According to r²SCAN, InP4N7 [Pmn21] has an avg. Bader vol. (In) of 24.6 Å³, an avg. Bader vol. (P) of 3.4 Å³ and an avg. Bader vol. (N) of 14.9 Å³.

According to r²SCAN, Pt₃Sb₄Sr₂Zr [P4̄m2, #115] (-2.4% biaxial strain in the (001) plane) has a mean atomic volume of 23.9 Å³/atom.

According to PBEsol+SOC, Eu2H3Br [P-3m1] has a maximum local spin moment of 6.586 μB and a maximum absolute site-resolved orbital moment m_orb of 0.113 μB.

According to r²SCAN, NpRu2RhB2 [Cmmm] has an imaginary part of the interband dielectric function at 3 eV of 19 and an imaginary part of the interband dielectric function at 5 eV of 9.4.